First-principles data

1. Ba4PtAs (#140): r2SCAN average net Bader charge per Ba atom 1.08 e, average net Bader charge per Pt atom -2.30 e, average net Bader charge per As atom -2.00 e
2. Ba2SrSeO6 (Fm-3m), interstitial Sr, in the growth that favours it most: r2SCAN with HSE06 band edges (remark: further charges may be stable) E_form at the VBM (q = 0) 8.13 eV
3. Mn3Fe2O8 (#12): r2SCAN+U shifted to the HSE06 gap theoretical absorption onset relative to the band gap 0.12 eV, E_onset (direct absorption, α = 10/μm) 1.21 eV, absorption coefficient at 589 nm from direct transitions 13 per μm, theoretical maximum power conversion efficiency of a 0.5 μm thick solar cell from direct absorption 27.6 %
4. Zr2NbRu5B2 (#127): r2SCAN average Bader volume of Zr 12.4 Å3, average Bader volume of Nb 12.8 Å3, average Bader volume of Ru 16.9 Å3, average Bader volume of B 8.0 Å3
5. CsRbSnCl6 (#149): r2SCAN+rVV10 volume per atom 37.2 Å3/atom
6. Sc3Cu2Si4 (#12): r2SCAN volume per atom 15.9 Å3/atom
7. Sc2CSb (#194): HSE06 theoretical electronic band gap 0.00 eV
8. Ti4TaPd3 (Pmmm): r2SCAN (remark: metallic, and in good metals electrons carry most of the heat) K/G 3.34, P-wave velocity V_P 4.99 km s⁻¹, shear wave velocity 2.31 km s⁻¹, average sound velocity 2.60 km s⁻¹, Θ_D 307 K, κ_ph,min 0.84 W/m·K
9. Ti4MnGa3 (#25): r2SCAN Drude plasma frequency 2.94 eV, RMS Fermi velocity 2.83 ×10⁵ m/s, bulk resistivity × electron mean free path 17.6 ×10⁻¹⁶ Ω m², lowest Drude plasma frequency 0.88 eV, maximum Drude plasma frequency 4.53 eV, resistivity–mean free path product along the best axis 7.96 ×10⁻¹⁶ Ω m²
10. Zr5Pt3 (#193): r2SCAN density 10.9 g/cc
11. 1L-W0.25Mo0.75Te2/1L-WTeS: HSE06 with r2SCAN's spin-orbit shift theoretical band gap E_g of WTeS 1.649 eV, theoretical band gap E_g of W0.25Mo0.75Te2 1.328 eV
12. V2CrMn (#216): r2SCAN average on-site plus induced spin moment μ_s per Cr 2.35 μ_B, average on-site plus induced spin moment μ_s per Mn 2.62 μ_B